Compound	Symmetry	Method	Remark	Result
Sc3Hf5N8	R-3m	r²SCAN	-	net moment per formula unit 0.00 μB
monoclinic wolframite-type copper tungstate	-	PBEsol	not the ground state	total magnetic moment 0.99 μB per formula unit
ScBiFe<sub>2</sub>O<sub>6</sub>	R3	PBE+U	-	net magnetic moment 0.00 μB per formula unit
Fe<sub>3</sub>(PO<sub>4</sub>)<sub>2</sub>(OH)<sub>3</sub>	Pbcn	r²SCAN+U	-	magnetic moment 0.00 μB/formula unit
TlCa2SbTe4	R3m	r²SCAN	-	net magnetic moment 0.00 μB per formula unit
La<sub>5</sub>V<sub>2</sub>Ru<sub>3</sub>	I2<sub>1</sub>3	PBE	another spin order may be lower	magnetic moment per formula unit 4.08 μB
SbFeAl2O6	R3	PBE+U	-	total magnetic moment per formula unit 0.00 μB
α-bismuth oxide	P2<sub>1</sub>/c	r²SCAN+rVV10	-	net moment per formula unit 0.00 μB
VNbSe<sub>4</sub>	Cmmm	LDA	-	magnetic moment 0.25 μB/formula unit
NbCoCu	Imma	PBEsol	-	net moment 0.29 μB/formula unit
Ag4Ni3O8	C2/m	r²SCAN+U	-	net moment 0.02 μB/formula unit
MgCdC	F-43m	r²SCAN	-	magnetic moment 0.00 μB/formula unit
K<sub>3</sub>BaIrO<sub>5</sub>	P1	r²SCAN	-	total spin moment per formula unit 0.00 μB
Al<sub>28</sub>Si<sub>6</sub>P<sub>21</sub>	P-4m2	r²SCAN	-	net magnetic moment 0.00 μB per formula unit
KNa<sub>2</sub>Zn<sub>3</sub>Sb<sub>3</sub>	P-6m2	HSEsol	-	total magnetic moment per formula unit 0.00 μB
YCoGa	Pnma	PBE	-	total spin moment 0.00 μB per formula unit
Ba<sub>2</sub>FeAuN	P4/mmm	HSE06	another spin order may be lower	total magnetic moment 2.59 μB/formula unit
NbAuAl	P4<sub>1</sub>22	r²SCAN	-	total spin moment per formula unit 0.00 μB
NaCoMoO4(OH)	Cc	r²SCAN+U	-	net moment per formula unit 0.00 μB
Ba<sub>2</sub>Fe<sub>5</sub>O<sub>10</sub>	R-3m	r²SCAN	-	net moment per formula unit 11.00 μB
SrZn<sub>2</sub>	I4/mmm	r²SCAN	-	net moment m per formula unit 0.00 μ_B
Bi<sub>3</sub>IrSi<sub>4</sub>Te<sub>12</sub>	R3	r²SCAN+rVV10	-	magnetic moment 0.00 μB/formula unit
C3H	P63/mcm	r²SCAN	-	total magnetic moment 0.00 μB per formula unit
Mg<sub>4</sub>Mn<sub>3</sub>Ga<sub>3</sub>	Im-3	r²SCAN	-	total magnetic moment 0.00 μB per formula unit